We ran r2SCAN+rVV10 on Si5B11C5P11 (#25) and found that its conventional cell volume is 358.4 Å³ and its number of formula units Z is 1.

We ran r2SCAN on Al3NAs2 (#44) and found that its cell volume V (Z = 2) is 213.2 Å³.

When Al2Sc4GaN7 (#107) is calculated with PET-MAD-S 1.6+D3(BJ) (machine-learned potential), the cell volume (28 atoms) is 283.6 Å³.

We ran r2SCAN on HfO (#189) and found that its cell volume V (6 atoms) is 74.64 Å³.

We ran rev-vdW-DF2 on SnMnO2Br2 (#25) and found that its volume of the unit cell (Z = 1) is 120.8 Å³.

We ran rev-vdW-DF2 on orthorhombic V2O5 (#59) and found that its cell volume is 179.2 Å³ and its number of formula units Z is 2.

We ran r2SCAN on ZnFe2Ti3Mg (#65) and found that its cell volume V is 423.1 Å³ and its number of atoms in the cell is 28.

We ran r2SCAN on RbHS (#11) and found that its conventional cell volume (Z = 2) is 159.5 Å³ and its volume per atom is 26.58 Å³.